DFT results

## MnPt(001) (P4/mmm) contact on RuP2(101) (Pnnm)
r2SCAN+rVV10 with HSE06 band edges results
remark: this method failed a lab check: a barrier's change between two metals on one substrate
Schottky barrier Φ_n: 0.22 eV
Schottky barrier Φ_p: 0.83 eV

## TaNbWRu3 (P4mm)
DFT-PBEsol results
average DOS within approximately ±0.2 eV of the Fermi level: 1.002 states/eV per atom

## C2H8NO2P (No. 14)
r2SCAN+rVV10 results
minimum hydrogen–nitrogen bond distance d_min: 1.04 Å
minimum carbon–hydrogen bond distance d_min: 1.09 Å
minimum phosphorus–oxygen bond distance d_min: 1.51 Å

## NiCo3S4 (No. 121)
r2SCAN+rVV10 results
remark: the magnetic order is undecided
magnetic moment per atom: 0.1 Bohr magnetons per atom